Formula, Space group, System, Method, Result
Rb3Pu3SnTe8 (rubidium plutonium tin telluride), "R-3m, no. 166", 119Sn Mössbauer spectrum, r2SCAN+rVV10, isomer shift against CaSnO3 or SnO2 (Sn) 2.36 mm/s; quadrupole splitting (Sn) 0.20 mm/s; field gradient Vzz (Sn) -2.46 ×10²¹ V/m²; field gradient's asymmetry (Sn) 0.00
Ta6IrSn intermetallic, "Pm-3, no. 200", 119Sn Mössbauer spectrum, r2SCAN, isomer shift against CaSnO3 or SnO2 (Sn) 1.31 mm/s; quadrupole splitting (Sn) 0.00 mm/s
Y3Al2Sn2, Immm, 119Sn Mössbauer spectrum, r2SCAN, isomer shift against CaSnO3 or SnO2 (Sn) 1.76 mm/s; quadrupole splitting (Sn) -0.64 mm/s; field gradient Vzz (Sn) 6.71 ×10²¹ V/m²; field gradient's asymmetry (Sn) 0.97
Sr3PdIn3Sn2 intermetallic, "P-62m, no. 189", 119Sn Mössbauer spectrum, r2SCAN, isomer shift against CaSnO3 or SnO2 (Sn) 2.07 mm/s; quadrupole splitting (Sn) 2.19 mm/s; field gradient Vzz (Sn) -26.5 ×10²¹ V/m²; field gradient's asymmetry (Sn) 0.00